Calculated properties

cubic europium titanium oxide by r2SCAN+rVV10 -> cell volume V 58.80 Å³, number of atoms in the cell 5
Ag2TeI6 (space group R-3, no. 148) by HSE06+D3 -> unit cell volume (hexagonal axes) 991.6 Å³, number of formula units Z 3
beta-Fe2PO5 by CHGNet 0.3.0 (machine-learned potential) -> unit cell volume 374.5 Å³, number of formula units Z 4, volume per atom 11.70 Å³
PtPdSi2 (space group Pmn21) by PET-OMAD-S (machine-learned potential) -> unit cell volume (8 atoms) 117.6 Å³